| formula | space group | functional | result |
|---|---|---|---|
| hexagonal Cs$_3$K$_3$Se$_2$Te$_4$ | P-62m, no. 189 | r²SCAN+rVV10 | energy above hull 68 meV/atom; cohesive energy 2.74 eV/atom; density 3.67 g/cm³; formation energy with spin-orbit coupling -1.028 eV/atom |
| tetragonal Cl$_2$Fe$_2$O$_4$Sr$_3$ | I4/mmm, no. 139 | r²SCAN+U | energy above hull 41 meV/atom; density 4.62 g/cm³ |
| monoclinic PaSb$_2$Se$_6$Tl$_2$ | C2/m, no. 12 | r²SCAN+rVV10 | energy above hull 45 meV/atom; cohesive energy 3.73 eV/atom; density 6.61 g/cm³; formation energy with spin-orbit coupling -0.668 eV/atom |
| trigonal Mo$_3$Se$_2$Te$_6$W | P3m1, no. 156 | r²SCAN+rVV10 | energy above hull 44 meV/atom; cohesive energy 4.24 eV/atom; density 7.94 g/cm³; formation energy with spin-orbit coupling -0.327 eV/atom |